Calculated properties

[r2SCAN+U] tetragonal TlYCu₂F₈ (I422): field gradient Vzz (Tl) = 8.47 ×10²¹ V/m², field gradient's asymmetry (Tl) = 0.00, field gradient Vzz (Y) = 3.26 ×10²¹ V/m², field gradient's asymmetry (Y) = 0.00, field gradient Vzz (Cu) = -16.6 ×10²¹ V/m², field gradient's asymmetry (Cu) = 0.06
[r2SCAN+rVV10] monoclinic Na₂MgSnSe₄ (C2): field gradient Vzz (Mg) = -1.72 ×10²¹ V/m², field gradient's asymmetry (Mg) = 0.96, quadrupole coupling size (Mg) = 8.29 MHz, highest NQR line (Mg) = 2.20 MHz, field gradient Vzz (Sn) = 6.46 ×10²¹ V/m², field gradient's asymmetry (Sn) = 0.32